Computed values

Crystal  Symmetry  Functional  Volume of the unit cell [Å³]  Number of formula units Z
trigonal YSc2N3  P-3m1, trigonal  GGA-PBEsol  73.01  1